{"compound": "La3O4Br", "space_group": "Cmcm", "method": "DFT-r2SCAN", "unit cell volume [Å³]": 666.6, "number of atoms in the cell": 32}
{"compound": "GeMn₃Rh₄", "space_group": "I4/mmm, No. 139", "method": "DFT-r2SCAN", "unit cell volume (Z = 2) [Å³]": 221.4}
{"compound": "Ge₂O₃", "space_group": "R3̄c, No. 167", "method": "DFT-HSE06", "unit cell volume (hexagonal axes) [Å³]": 517.5, "number of atoms in the cell": 30}
{"compound": "AlAuTe₄Zn₂", "space_group": "I4̄2m, No. 121", "method": "r2SCAN+rVV10", "unit cell volume (16 atoms) [Å³]": 461.3}
{"compound": "tellurium (Te)", "space_group": "C2, No. 5", "method": "SevenNet-l3i5 (machine-learned potential)", "unit cell volume (6 atoms) [Å³]": 212.5}
{"compound": "thallium(I) orthovanadate (Tl₃VO₄)", "space_group": "P6₃, No. 173", "method": "DFT-r2SCAN", "unit cell volume (16 atoms) [Å³]": 344.6}
{"compound": "CsNaTe", "space_group": "P6̄m2, No. 187", "method": "DFT-r2SCAN", "unit cell volume (3 atoms) [Å³]": 130.0}
{"compound": "AlBGaSb₃", "space_group": "Cm, No. 8", "method": "DFT-HSE06", "unit cell volume [Å³]": 299.7, "number of atoms in the cell": 12, "volume per atom [Å³]": 24.97}
{"compound": "tantalum oxyphosphate (TaO(PO₄))", "space_group": "P2₁, No. 4", "method": "DFT-r2SCAN", "unit cell volume [Å³]": 357.6, "number of formula units Z": 4}
{"compound": "Na₂Se₂Zn", "space_group": "Ibam, No. 72", "method": "DFT-r2SCAN", "unit cell volume (Z = 4) [Å³]": 471.8}
{"compound": "HfO₅W", "space_group": "Pmm2, No. 25", "method": "DFT-PBE", "unit cell volume [Å³]": 202.4, "number of atoms in the cell": 14}
{"compound": "CrMnN₄Si₂", "space_group": "P2₁, No. 4", "method": "r2SCAN+rVV10", "unit cell volume (16 atoms) [Å³]": 168.6}
{"compound": "Ni₂RhSc₃Si₃", "space_group": "Amm2, No. 38", "method": "DFT-r2SCAN", "unit cell volume (18 atoms) [Å³]": 270.9, "volume per atom [Å³]": 15.05}
{"compound": "SnF2", "space_group": "P41212", "method": "DFT-PBE", "unit cell volume (Z = 4) [Å³]": 236.3}
{"compound": "tungsten trioxide (WO₃)", "space_group": "P4/nmm, No. 129", "method": "DFT-r2SCAN", "unit cell volume [Å³]": 111.7, "number of formula units Z": 2}
{"compound": "Na2Ca3Br8", "space_group": "C2/m", "method": "r2SCAN+rVV10", "unit cell volume (Z = 2) [Å³]": 814.8}